Simulation summary

crystal	space group	case	theory	remark	result
1T-hafnium disulfide	P-3m1, trigonal	+2% axial strain along [0001] at fixed cross-section	TASK	-	theoretical minimum direct band gap 2.901 eV
TiNbRh6In4	Pmmm	-	HISS	-	density of states N(E) averaged over approximately E<sub>F</sub> ± 0.4 eV 0.386 states/eV per atom
GaIn<sub>3</sub>	Imm2, orthorhombic	-	r²SCAN	-	small-sphere absorption in water over the 400–700 nm range 3.1 μm²/μm³; small-sphere absorption in water over the 700–1350 nm range 0.76 μm²/μm³
Pb<sub>5</sub>S<sub>2</sub>Se<sub>2</sub>Te	C2/m, monoclinic	-	SCAN+rVV10	doubtful: it includes the strain energy of another functional's geometry	formation energy -0.52 eV atom⁻¹
PbCaTl<sub>2</sub>Br<sub>6</sub>	P2<sub>1</sub>/c, monoclinic	-	r2SCAN+rVV10	-	shortest Ca–Br bond length 2.87 angstrom; shortest Pb–Br bond length 3.00 angstrom; shortest Tl–Br bond length 3.23 angstrom
PtFe<sub>5</sub>	P4/mmm, tetragonal	-	r2SCAN+SOC	-	magnetocrystalline anisotropy coefficient 1.51 MJ/m³; E<sub>MAE</sub> 0.14 meV per magnetic atom; anisotropy field 1.7 T; hardness parameter κ 0.61; theoretical maximum energy product 1026 kJ/m³; total spin magnetisation (μ₀M_spin) 2.27 T
trigonal BaSb<sub>2</sub>O<sub>6</sub>(10-12)/triclinic HfZrO<sub>4</sub>(001) [baddeleyite (001)] stack	-	-	r2SCAN+rVV10 with HSE06 band edges	-	VBO (film − the substrate) 0.62 eV; CBO (film − the substrate) 0.12 eV
InB4N5	I-4	-	GGA-PBEsol	-	V/N 7.3 Å³/atom
Y4NiRu2	R-3m	-	r²SCAN	-	reflectance at 450 nm 46 %; reflectance at 550 nm 51 %; reflectance at 633 nm 55 %; reflectance at 650 nm 56 %
MoHfC<sub>2</sub>	R3m, rhombohedral	-	r²SCAN	-	reflectance at 450 nm 47 %; reflectance at 550 nm 56 %; reflectance at 633 nm 54 %; reflectance at 650 nm 53 %
AlTa4W5	P4/mmm	-	PET-OMAD-S (machine-learned potential)	-	formation energy -0.02 eV atom⁻¹
FeNiTeO<sub>6</sub>	P4<sub>2</sub>nm, tetragonal	-	r2SCAN+U	-	E<sub>hull</sub> 49 meV/atom; ρ 5.92 g/cm³; formation enthalpy with spin-orbit coupling -1.250 eV atom⁻¹
gamma-pentaniobium trisilicide(10-10)	-	top layer Si, then Nb	r²SCAN	-	specific surface energy 2.31 J/m2
SnCdCs<sub>2</sub>Cl<sub>6</sub>	Fm-3m, cubic	-	HSE	-	theoretical band gap E<sub>g</sub> 2.59 eV
Ba<sub>3</sub>Te<sub>2</sub>S	Immm, orthorhombic	-	HSE	-	high-frequency dielectric constant 4.99; refraction index 2.23; birefringence 0.005; reflectivity below the band gap 0.146; electronic dipole polarizability 32.3 Å³ per formula unit
ZnBeSi<sub>2</sub>P<sub>4</sub>	I-4, tetragonal	-	r²SCAN	-	maximum e<sub>33</sub> over all directions 0.13 C/m2; maximum d<sub>33</sub> over all directions 0.8 pC/N; maximum shear piezoelectric coefficient d 1.4 pC/N; hydrostatic charge coefficient d<sub>h</sub> (absolute value) 0.0 pC/N; maximum longitudinal g coefficient 8.2 mV m/N; max. coupling kt² 0.1 %
Sn<sub>2</sub>CdMgAs<sub>4</sub>	I-4, tetragonal	-	r2SCAN+rVV10	-	net magnetization 0.00 μ_B/atom
Cr3Si-type PtMo<sub>3</sub>	-	-	r²SCAN	metallic, and in good metals electrons carry most of the heat	Wiedemann-Franz electronic thermal conductivity κ<sub>el</sub> at 300 K in PBEsol with spin-orbit coupling 11 W/(m K); Pugh's ratio B/G 3.29; speed of longitudinal sound waves 5.54 km/s; transverse acoustic velocity 2.58 km/s; mean sound velocity v<sub>m</sub> 2.90 km/s; Θ<sub>D</sub> 347 K; amorphous limit of the lattice thermal conductivity 0.96 W/(m K)
La2Mg6Sn3	P-62m	-	r²SCAN	-	small-sphere absorption in water over the 400–700 nm range 12 μm²/μm³; small-sphere absorption in water over the 700–1350 nm range 2.8 μm²/μm³
AuPd<sub>2</sub>F<sub>6</sub>	C2/m, monoclinic	-	r2SCAN+rVV10	-	Néel transition temperature 36 K; T<sub>ord</sub> (mean field) 56 K; Curie–Weiss temperature 38 K; magnon bandwidth W 61 meV; highest magnon speed 12 km/s; magnon velocity (minimum) 2.1 km/s
glassy Si<sub>36.36</sub>O<sub>45.45</sub>N<sub>18.18</sub>	-	niobium replacing silicon, average over sites, Fermi level at the valence band maximum, μ_Nb from bcc Nb and μ_Si from elemental Si	r²SCAN	the same calculation in HSE06 failed its lab check in oxides; a learned potential made the glass	formation energy in charge state +1 -0.17 eV; formation energy in charge state 0 1.51 eV; formation energy in charge state -1 4.91 eV
Sn<sub>4</sub>SbAs<sub>5</sub>	I4/mmm, tetragonal	-	r²SCAN	-	V/N 23.9 Å³/atom
half-Heusler BiNiDy(111)	-	top layer Bi, then Ni, from the bulk band edges	r²SCAN	4f levels left out	E<sub>vac</sub> − E<sub>CBM</sub> 4.42 eV
CsMgVI6	C2	-	r2SCAN+U+rVV10	-	shortest V–I bond length 2.76 angstrom; shortest Mg–I bond length 2.89 angstrom; shortest Cs–I bond length 3.77 angstrom
Ni2MnAl	Fm-3m	-	r²SCAN	-	wavenumber shift per unit pressure of the highest-lying mode 3.3 cm-1/GPa; Grüneisen parameter γ<sub>i</sub> of the highest-wavenumber mode 1.72; lowest mode Grüneisen parameter γ<sub>i</sub>, excluding modes below 50 cm-1 1.71; incompressibility 165 GPa
Au<sub>3</sub>TaPo<sub>4</sub>	P-43m, cubic	-	r2SCAN+SOC	-	SOC-induced split-off energy of the valence band 0.99 eV; valence-band spin splitting 1 meV; conduction-band spin splitting Δ<sub>c</sub> 0.00 meV
Rb3Pr3P4S16	P-1	interstitial S	HSE	4f levels left out	(2+/+) double donor level above the valence band 0.45 eV; (2+/+) double donor level below the conduction band 2.82 eV; (+/0) donor level above the valence band 0.47 eV; (+/0) donor level below the conduction band 2.80 eV; (0/2-) transition level above the valence band 2.90 eV; (0/2-) transition level below the conduction band 0.37 eV
ilmenite-type magnesium metastannate	R-3, rhombohedral	oxygen vacancy	HSE	further charges may be stable	(2+/+) double donor level above the valence band 2.54 eV; (2+/+) double donor level below the conduction band 1.98 eV; (+/0) donor level above the valence band 2.79 eV; (+/0) donor level below the conduction band 1.72 eV
Ge(110)–Ti<sub>3</sub>Sb interface	-	-	r²SCAN	-	specific interfacial energy -0.10 J/m2
Ag<sub>2</sub>B	Fm-3m, cubic	-	r²SCAN	-	V/N 14.6 Å³/atom
Na<sub>2</sub>GeN<sub>2</sub>	I4/mmm, tetragonal	-	HSEsol	without LO-TO splitting	highest-frequency Γ mode without LO–TO splitting 1011 cm-1
K3PaZr2Te6	C2/m	-	r2SCAN+rVV10	-	formation energy -1.17 eV atom⁻¹